Calculated properties

crystal  symmetry  case  theory  lowest optical phonon at the zone centre (negative if imaginary) [cm⁻¹]
Cr2CP2  R-3m  -  r²SCAN+D3(BJ)  163.8
ScWO4  Cmmm  in the DyWO4 lattice  GGA-PBEsol  -43.15